Simulation summary

When Ta4Nb4CoRu (Cmmm, no. 65) is calculated with vdW-DF-C09 (remark: doubtful: it includes the strain energy of another functional's geometry), the alloy formation enthalpy from the I4/mmm parent compounds Ta2Nb2Ru and Ta2Nb2Co is 18.82 meV atom⁻¹.